Calculated properties

Calculations on Ca₃SnN (calcium tin nitride) (Pnma) (wavelength: 633, thickness: 10) with r2SCAN+rVV10, for the best-conducting or the mean polarisation yield an energy of the lowest plasmon for the best-conducting or the mean polarisation of 1.58 eV and a photon energy at which transitions between bands give an ε2 of 1 for the best-conducting or the mean polarisation of 0.57 eV. Calculations on Cs₂SiCl₆ (Fm3̄m) with r2SCAN+rVV10 yield a volume of 28 Å³ per atom. With r2SCAN+rVV10, we obtain for BiCr₃S₆ (bismuth chromium sulfide) (C2/m) a largest atomic moment of 2.78 μB, a magnetisation of 0.51 T and a lead of parallel spins over the best other order of 8 meV per magnetic atom. With PBEsol, we obtain for Cs₂ICl (P4/mmm) a volume of 40 Å³ per atom. Calculations on the Ta-Ru compound Ta₂Ru (I4/mmm) with r2SCAN yield a magnetic moment of 0.1 μB per atom. Calculations on zinc(II) oxide (F4̄3m) (biaxially strained by +2.4% in the (001) plane) with PET-OMat-S+D3(BJ) (machine-learned potential) yield a lowest optical phonon at the zone centre (negative if imaginary) of 350.2 cm⁻¹, a mean lattice thermal conductivity at 300 K of 50.51 W/(m K), a lattice thermal conductivity across the c axis at 300 K of 50.18 W/(m K), a lattice thermal conductivity along the c axis at 300 K of 51.16 W/(m K) and a mean lattice thermal conductivity at 300 K with a single isotope of each element of 55.59 W/(m K). Experiment gives unstrained ZnO (P63mc) a thermal conductivity of 54 W/(m K) (single crystal, along c, 300 K). Experiment gives unstrained ZnO (wurtzite, P63mc) a thermal conductivity of 0.54 W/(cm K) (approximate value) and a thermal conductivity of 60 W/(m K) (in the basal plane). With the RPA on formation and cohesion (on PBEsol's orbitals), we obtain for NbPtGe (niobium platinum germanide) (Pnma) a formation energy by the RPA of -0.61 eV per atom. Calculations on NaCl-type barium monotelluride with PBEsol yield a formation energy of -1.8 eV per atom. In the lab, it shows a formation enthalpy of -269.6 kJ/mol, or -1.397 eV/atom. Calculations on Lu7Ru2Te2 (Imm2) with r2SCAN+rVV10 yield a spin polarisation of the current, negative for the minority spin of -6 %, a root-mean-square Fermi velocity of 2.29 10⁵ m/s, a lowest plasma frequency of any direction of 1.27 eV, a resistivity times mean free path of 45.6 10⁻¹⁶ Ω m², a resistivity times mean free path, along the best axis of 39.4 10⁻¹⁶ Ω m² and a resistivity times mean free path, along the worst axis of 66.7 10⁻¹⁶ Ω m². With PET-OMat-S (machine-learned potential), we obtain for zinc telluride a mean lattice thermal conductivity at 300 K of 14.30 W/(m K) and a mean lattice thermal conductivity at 300 K with a single isotope of each element of 14.74 W/(m K). Measurements on it find a thermal conductivity of 0.18 W/(cm K) (cubic, 300 K). Calculations on SnSb₂ (tin antimonide) (P3̄m1) with r2SCAN yield a density of 6.91 g/cm³, an energy above competing phases of 73 meV/atom, a cohesive energy of 2.72 eV/atom and a states at Fermi level of 0.51 per eV per atom. With r2SCAN+rVV10, we obtain for the Cs-Pd-Bi compound Cs₃PdBi (Cmcm) a magnetic moment of 0.0 μB per atom. Calculations on NiCuSn2 (P-3m1) with phonons alone in PBEsol, at 300 K yield a mean free path of electrons at 300 K of 15.4 nm. Calculations on the Sr-Mg-Ag compound SrMg₂Ag (Cmcm) with r2SCAN yield a share of sunlight that a flat surface absorbs of 28 %, a plasmonic quality −ε1/ε2 at 300 nm of 1.44, a reflectance at 300 nm of 61 % and a transmittance of daylight through a film 10 nm thick of 26 %. Calculations on HgPdV₂S₄ (mercury palladium vanadium sulfide) (C2/m) (double counting: fixed, kelvin: 600) with PBEsol+DMFT at 600 K with a fixed double counting, paramagnetic yield a paramagnet's gap by DMFT of 0.0 eV, a mass enhancement by DMFT of 2.4, an electronic heat capacity coefficient γ by DMFT, per formula unit of 38.5 mJ/(mol K²), a paramagnet's largest lasting local moment along one axis by DMFT of 1.3 μB and a largest instantaneous local moment along one axis by DMFT of 2.15 μB. With r2SCAN+rVV10, we obtain for V₂Ni₃Sb₃ (vanadium nickel antimonide) (Imm2) a formation energy of -0.2 eV per atom.